Calculations on MgP₄Rh₆ in P-6m2, #187 with PBEsol yield a cell volume V (11 atoms) of 148.8 Å³.

Calculations on antifluorite rubidium(I) oxide with PBEsol yield a cell volume V (12 atoms) of 299.3 Å³.